Calculated properties

HSE06 predicts that a N vacancy defect in low-pressure BMg₃N₃ (on the 2c lattice site with fractional coordinates 1/3, 2/3, 0.25) (remark: further charges may be stable) has a (+1/+2) defect level above the top of the valence band of 0.24 eV, a (+1/+2) defect level below the bottom of the conduction band of 2.30 eV, a (0/+1) defect level above the top of the valence band of 2.46 eV and a (0/+1) defect level below the bottom of the conduction band of 0.07 eV.

r2SCAN+rVV10 with HSE06 band edges predicts that N at the Te position in CdTe₂Zn (R3m) (position 3a, x/a = 0, y/b = 0, z/c = 0.62) has a (−1/0) defect level above the top of the valence band of 0.06 eV and a (−1/0) defect level below the bottom of the conduction band of 1.62 eV.

DD-RSH-CAM gives Cu at the Mg position in CsH₃Mg (R3̄m) (Wyckoff position 6c at (0, 0, 0.38)) (remark: further charges may be stable) a (+2/+3) defect level above the top of the valence band of 0.76 eV, a (+2/+3) defect level below the bottom of the conduction band of 4.25 eV, a (+1/+2) defect level above the top of the valence band of 1.80 eV, a (+1/+2) defect level below the bottom of the conduction band of 3.21 eV, a (0/+1) defect level above the top of the valence band of 2.74 eV and a (0/+1) defect level below the bottom of the conduction band of 2.27 eV.

HSE06 predicts that B on Si's site next to O on N's site in Si2N2O (Cmc21) has a (0/+1) defect level above the top of the valence band of 0.02 eV, a (0/+1) defect level below the bottom of the conduction band of 6.58 eV, a (−2/0) defect level above the top of the valence band of 5.72 eV and a (−2/0) defect level below the bottom of the conduction band of 0.89 eV.

HSE06 predicts that H in an interstitial position in AlInN₂ (I4̄2d) has a (0/+1) defect level above the top of the valence band of 2.51 eV and a (0/+1) defect level below the bottom of the conduction band of 0.03 eV.

r2SCAN+rVV10 with HSE06 band edges gives O at the Sb position in LaSbSrTe (R3m) a (0/+1) defect level above the top of the valence band of 0.90 eV and a (0/+1) defect level below the bottom of the conduction band of 0.01 eV.

HSE06 predicts that an Al vacancy defect in Ag₂Al₂S₃Se (C2) (remark: further charges may be stable) has a (+2/+3) defect level above the top of the valence band of 0.08 eV, a (+2/+3) defect level below the bottom of the conduction band of 2.83 eV, a (+1/+2) defect level above the top of the valence band of 0.13 eV, a (+1/+2) defect level below the bottom of the conduction band of 2.79 eV, a (0/+1) defect level above the top of the valence band of 1.13 eV and a (0/+1) defect level below the bottom of the conduction band of 1.78 eV.

r2SCAN with HSE06 band edges predicts that H in an interstitial position in Os₂Si₃ (Pbcn) has a (0/+1) defect level above the top of the valence band of 1.42 eV and a (0/+1) defect level below the bottom of the conduction band of 0.00 eV.

r2SCAN with HSE06 band edges predicts that Na at the Ca position in Ca₄O₁₉P₆ (P1̄) (Wyck. 2i, x/a = 0.19, y/b = 0.01, z/c = 0.63) (remark: further charges may be stable) has a (−1/0) defect level above the top of the valence band of 1.98 eV and a (−1/0) defect level below the bottom of the conduction band of 5.46 eV.

HSE06 predicts that Te at the As position in As₂BaGe₂ (P4₂mc) has a (0/+1) defect level above the top of the valence band of 0.69 eV and a (0/+1) defect level below the bottom of the conduction band of 0.01 eV.

HSE06 gives O at the Te position in Ga₂Te₃ (Cc) (position 4a, x/a = 0.13, y/b = 0.42, z/c = 0.36) a (−2/0) defect level above the top of the valence band of 1.29 eV and a (−2/0) defect level below the bottom of the conduction band of 0.06 eV.

HSE06 gives Cl on O's site in CsCa(N3)3·H2O (P-1) a (−1/+1) defect level above the top of the valence band of 2.37 eV and a (−1/+1) defect level below the bottom of the conduction band of 3.04 eV.

HSE06 gives a Zn vacancy defect in BaCaP₂Zn (Cmc2₁) a (−2/+4) defect level above the top of the valence band of 0.21 eV and a (−2/+4) defect level below the bottom of the conduction band of 0.99 eV.

r2SCAN with HSE06 band edges gives K at the Ba position in Ba₃O₉W₂ (R3̄c) a (−1/0) defect level above the top of the valence band of 1.20 eV and a (−1/0) defect level below the bottom of the conduction band of 3.81 eV.

HSE06 predicts that Al on Hf's site next to Ta on Hf's site in HfO2 (Pca21) (remark: some electrons of Al_Hf–Ta_Hf(-3) may be the host's own; some electrons of Al_Hf–Ta_Hf(-4) may be the host's own; Al_Hf–Ta_Hf(-4) may not be converged) has a (−4/−3) defect level above the top of the valence band of 5.37 eV and a (−4/−3) defect level below the bottom of the conduction band of 0.72 eV.

HSE06 gives an Al vacancy defect in Al₂Mg₂Se₅ (P3̄m1) (remark: further charges may be stable) a (−1/+1) defect level above the top of the valence band of 0.63 eV, a (−1/+1) defect level below the bottom of the conduction band of 1.51 eV, a (−3/−1) defect level above the top of the valence band of 1.08 eV and a (−3/−1) defect level below the bottom of the conduction band of 1.06 eV.

r2SCAN with HSE06 band edges predicts that interstitial Ti in In2Ti2O7 (C2/m) has a (+3/+4) defect level above the top of the valence band of 2.81 eV, a (+3/+4) defect level below the bottom of the conduction band of 2.05 eV, a (+2/+3) defect level above the top of the valence band of 3.45 eV, a (+2/+3) defect level below the bottom of the conduction band of 1.41 eV, a (+1/+2) defect level above the top of the valence band of 3.62 eV and a (+1/+2) defect level below the bottom of the conduction band of 1.24 eV.

r2SCAN+rVV10 with HSE06 band edges predicts that N at the Te position in BiSbTe₃ (R3m) (position 3a, x/a = 0, y/b = 0, z/c = 0.82) has a (−1/0) defect level above the top of the valence band of 0.00 eV and a (−1/0) defect level below the bottom of the conduction band of 0.64 eV.

r2SCAN with HSE06 band edges gives interstitial H in Y2(CN2)3 (R-3c) a (−1/+1) defect level above the top of the valence band of 2.96 eV and a (−1/+1) defect level below the bottom of the conduction band of 2.26 eV.

DD-RSH-CAM predicts that Se on Cd's site in Cd4Te3Se (Pmm2) (site 1a at 0 0 0) (remark: further charges may be stable) has a (+1/+2) defect level above the top of the valence band of 0.19 eV, a (+1/+2) defect level below the bottom of the conduction band of 1.60 eV, a (0/+1) defect level above the top of the valence band of 0.48 eV, a (0/+1) defect level below the bottom of the conduction band of 1.30 eV, a (−2/0) defect level above the top of the valence band of 1.54 eV and a (−2/0) defect level below the bottom of the conduction band of 0.24 eV.

r2SCAN+rVV10 with HSE06 band edges gives As on the In site in AsInS₃ (Pnma) (remark: further charges may be stable) a (+1/+2) defect level above the top of the valence band of 0.25 eV, a (+1/+2) defect level below the bottom of the conduction band of 1.41 eV, a (0/+1) defect level above the top of the valence band of 0.56 eV and a (0/+1) defect level below the bottom of the conduction band of 1.10 eV.

DD-RSH-CAM gives F at the S position in Mo₂SSe₃ (P3m1) a (0/+1) defect level above the top of the valence band of 0.32 eV and a (0/+1) defect level below the bottom of the conduction band of 0.90 eV.

r2SCAN+rVV10 with HSE06 band edges gives Se on the Cd site in CdSe₂Zn (Pmn2₁) (remark: further charges may be stable) a (+1/+2) defect level above the top of the valence band of 0.10 eV, a (+1/+2) defect level below the bottom of the conduction band of 1.75 eV, a (0/+1) defect level above the top of the valence band of 0.35 eV, a (0/+1) defect level below the bottom of the conduction band of 1.50 eV, a (−2/0) defect level above the top of the valence band of 1.52 eV and a (−2/0) defect level below the bottom of the conduction band of 0.32 eV.

HSE06 gives N on O's site in Sr6Sc2Al4O15 (C2) (site 4c at 0.24 0.3 0.23) a (0/+1) defect level above the top of the valence band of 1.30 eV, a (0/+1) defect level below the bottom of the conduction band of 4.48 eV, a (−1/0) defect level above the top of the valence band of 2.37 eV and a (−1/0) defect level below the bottom of the conduction band of 3.40 eV.

PBE0 gives F at the O position paired with As at the Ge position in rutile GeO₂ (P4₂/mnm) a (0/+2) defect level above the top of the valence band of 3.10 eV.

HSE06 gives Be on the Si site in Ag₂BeS₄Si (I4̄) a (0/+1) defect level above the top of the valence band of 0.19 eV, a (0/+1) defect level below the bottom of the conduction band of 3.19 eV, a (−1/0) defect level above the top of the valence band of 0.89 eV, a (−1/0) defect level below the bottom of the conduction band of 2.49 eV, a (−2/−1) defect level above the top of the valence band of 1.00 eV and a (−2/−1) defect level below the bottom of the conduction band of 2.38 eV.

r2SCAN with HSE06 band edges gives interstitial In in InO₃Y (P6₃cm) (remark: further charges may be stable) a (+1/+3) defect level above the top of the valence band of 2.91 eV and a (+1/+3) defect level below the bottom of the conduction band of 0.66 eV.

r2SCAN with HSE06 band edges gives Cl at the O position in O₉Ta₂Te₂ (P2₁/c) (crystallographic site 4e, x/a = 0.28, y/b = 0.07, z/c = 0.91) (remark: further charges may be stable) a (−1/+1) defect level above the top of the valence band of 3.77 eV and a (−1/+1) defect level below the bottom of the conduction band of 0.90 eV.

r2SCAN with HSE06 band edges predicts that Si at the Al position in alumotantite (AlO₄Ta) (remark: further charges may be stable) has a (0/+1) defect level above the top of the valence band of 4.47 eV and a (0/+1) defect level below the bottom of the conduction band of 0.49 eV.

r2SCAN with HSE06 band edges gives interstitial Bi in Bi₃Ga₅O₁₂ (Ia3̄d) (remark: further charges may be stable) a (+1/+3) defect level above the top of the valence band of 2.60 eV, a (+1/+3) defect level below the bottom of the conduction band of 1.81 eV, a (−1/+1) defect level above the top of the valence band of 3.25 eV and a (−1/+1) defect level below the bottom of the conduction band of 1.16 eV.

HSE06 predicts that Cl on Se's site in GaSe (C2/m) (site 4i at 0.04 0 0.33) has a (−1/+1) defect level above the top of the valence band of 1.68 eV and a (−1/+1) defect level below the bottom of the conduction band of 0.48 eV.

HSE06 gives a S vacancy defect in InPSZn (R3m) (remark: further charges may be stable) a (0/+2) defect level above the top of the valence band of 0.71 eV and a (0/+2) defect level below the bottom of the conduction band of 0.99 eV.